{"compound": "Sr3Mg4In4", "space_group": "Immm", "method": "r2SCAN meta-GGA", "mean Bader charge (Sr) [e]": 1.32, "mean Bader charge (Mg) [e]": 1.24, "mean Bader charge (In) [e]": -2.23}
{"compound": "Ni3Rh2", "space_group": "#139", "method": "r2SCAN meta-GGA", "formation energy [eV per atom]": 0.03}
{"compound": "Hf2Ge", "space_group": "#140", "method": "r2SCAN meta-GGA", "density of states within about 0.2 eV of the Fermi level [states/eV per atom]": 0.325}
{"compound": "F-43m CdTe(110) on P43212 Cu2S(101), fit 2", "method": "r2SCAN+rVV10 with HSE06 band edges", "valence offset (film less substrate) [eV]": -0.640, "conduction offset (film less substrate) [eV]": -0.665}
{"compound": "LiLuTe2", "space_group": "P3m1", "method": "r2SCAN meta-GGA", "formation energy [eV per atom]": -1.45}
{"compound": "Ta2InC", "space_group": "#160", "method": "PET-OMat-S (machine-learned potential)", "lowest optical phonon at the zone centre (negative if imaginary) [cm⁻¹]": 87.59}
{"compound": "ZrAuIn", "space_group": "#216", "system": "elements: metals", "method": "r2SCAN meta-GGA", "energy of the cheapest swap of two unlike atoms [eV]": 2.38}
{"compound": "Sc2Al", "space_group": "P63/mmc", "method": "r2SCAN meta-GGA", "mean linear thermal expansion (100 K) [ppm/K]": 6.4, "mean linear thermal expansion (200 K) [ppm/K]": 9.7, "mean linear thermal expansion (300 K) [ppm/K]": 10.7, "mean linear thermal expansion (400 K) [ppm/K]": 11.0, "mean linear thermal expansion (500 K) [ppm/K]": 11.2, "mean linear thermal expansion (700 K) [ppm/K]": 11.4}
{"compound": "EuFe2As2", "space_group": "I4/mmm", "method": "r2SCAN meta-GGA", "thermal expansion at 300 K (a) [ppm/K]": 14.2, "thermal expansion at 300 K (b) [ppm/K]": 14.2, "thermal expansion at 300 K (c) [ppm/K]": 15.8}
{"compound": "rock-salt SnSe", "space_group": "Fm-3m", "system": "(210) surface", "method": "r2SCAN+rVV10", "remark": "perhaps lowered by a distortion", "surface energy [J/m²]": 0.34}
{"compound": "CaSc2Cu3", "space_group": "#123", "method": "r2SCAN meta-GGA", "reflectance (450 nm) [%]": 33, "reflectance (550 nm) [%]": 43, "reflectance (633 nm) [%]": 54, "reflectance (650 nm) [%]": 55}
{"compound": "K4ZnP2", "space_group": "#166", "system": "conduction electrons", "method": "r2SCAN + spin-orbit coupling", "Seebeck coefficient at 900 K (doping 1e+18 per cm³) [μV/K]": -487, "Seebeck coefficient at 900 K (doping 1e+19 per cm³) [μV/K]": -292, "Seebeck coefficient at 900 K (doping 1e+20 per cm³) [μV/K]": -125}
{"compound": "La3Ga4Cl", "space_group": "I4/mcm", "system": "electrons", "method": "HSE06 + spin-orbit coupling", "Seebeck coefficient at 600 K (doping 1e+18 per cm³) [μV/K]": -3, "Seebeck coefficient at 600 K (doping 1e+19 per cm³) [μV/K]": -3, "Seebeck coefficient at 600 K (doping 1e+20 per cm³) [μV/K]": -3, "Seebeck coefficient at 600 K (doping 1e+21 per cm³) [μV/K]": 4}
{"compound": "Ti6Fe5Zn", "space_group": "#71", "method": "r2SCAN meta-GGA", "mean Bader basin volume (Ti) [Å³]": 10.3, "mean Bader basin volume (Fe) [Å³]": 17.2, "mean Bader basin volume (Zn) [Å³]": 16.7}
{"compound": "Li2Cu9NiGa4S16", "space_group": "#121", "system": "wavelength: 555, thickness: 200", "method": "r2SCAN meta-GGA", "least plasma energy over polarisations [eV]": 1.99, "ratio of the second-greatest to the greatest of the three principal plasma energies": 1, "width of the clear window above the lowest plasmon [eV]": 0.00, "reflectance at 555 nm [%]": 7, "plasmonic quality −ε1/ε2 at 555 nm": 0.00, "lightness L*": 36}
{"compound": "Cu3Al", "space_group": "#5", "method": "r2SCAN+rVV10", "volume [Å³ per atom]": 12.0}
{"compound": "TaMnRuRh", "space_group": "#216", "method": "r2SCAN meta-GGA", "site moments (Mn) [μB]": 3.97, "site moments (Ru) [μB]": 0.47, "site moments (Rh) [μB]": 0.46}
{"compound": "HfZrSeS5", "space_group": "Pm", "method": "r2SCAN + spin-orbit coupling", "remark": "The undoped crystal's own electrons and holes change the coefficient by 10 μV/K or more up to 10¹⁸ per cm³ at 900 K, and the second set's often at heavier doping and lower temperature too. Those values hang on the gap, and on giving electrons and holes the same relaxation time. r2SCAN usually makes a gap too narrow. HSE06 gives these bands a gap of 1.76 eV", "undoped Seebeck coefficient with scattering by density of states (600 K) [μV/K]": -484, "undoped Seebeck coefficient with scattering by density of states (900 K) [μV/K]": -395}
{"compound": "ZrSiO4", "space_group": "I41/amd", "system": "vacancy of O next to a vacancy of O", "method": "r2SCAN meta-GGA", "metastable transition level above valence band (+4/+3) [eV]": 3.22, "metastable transition level above valence band (+3/+2) [eV]": 1.78, "metastable transition level above valence band (+2/+1) [eV]": 2.41, "metastable transition level above valence band (0/-1) [eV]": 5.04, "metastable transition level above valence band (-1/-2) [eV]": 4.95}
{"compound": "Ag3(PO4)2", "space_group": "#14", "method": "r2SCAN meta-GGA", "field gradient Vzz (P) [×10²¹ V/m²]": -3.11, "field gradient's asymmetry (P)": 0.11}
{"compound": "TlGdSe2", "space_group": "#166", "method": "r2SCAN+rVV10", "energy above hull [meV/atom]": 0.0, "cohesive energy [eV/atom]": 4.59, "density [g/cm³]": 7.42, "formation energy with spin-orbit coupling [eV/atom]": -1.536, "measured": "TlGdSe2 (monoclinic): density 7.13 g/cm³ (X-ray)"}
{"compound": "Ta3As", "space_group": "#82", "method": "r2SCAN meta-GGA", "interband ε2 (3 eV)": 18, "interband ε2 (5 eV)": 11}
{"compound": "ordered Sn0.5Ge0.5O2", "space_group": "#65", "system": "O_i, in the growth environment that most promotes this defect", "method": "r2SCAN with HSE06 band edges", "remark": "further charges may be stable", "formation energy with Fermi level in mid gap [eV]": 3.38}
{"compound": "NbSiO4", "space_group": "#1", "method": "r2SCAN meta-GGA", "formation energy [eV per atom]": -2.87}